First-principles data

According to r2SCAN, IrMn5 in Cmmm has a total magnetic moment of 0.00 μB/formula unit.

According to r2SCAN, BeCa2P2 in Pmmn has a total magnetic moment of 0.00 μB/formula unit.

At the r2SCAN level, B8FeMn in P2/m (remark: another spin order may be lower) shows a total magnetic moment of 0.52 μB/formula unit.

At the r2SCAN level, As2Cs2LaNa in Ibam shows a total magnetic moment of 0.00 μB/formula unit.

According to r2SCAN, InMgSc6 in Fm-3m (remark: the magnetic order is undecided) has a total magnetic moment of 0.00 μB/formula unit.

At the r2SCAN level, Ni4PbSi3V4 in P-43m (remark: doubtful; another spin order may be lower) shows a total magnetic moment of 4.00 μB/formula unit.

At the PBE level, PtScSi in Pnma shows a total magnetic moment of 0.00 μB/formula unit.

At the r2SCAN+rVV10 level, chlorine oxytrifluoride in P21/c shows a total magnetic moment of 0.00 μB/formula unit.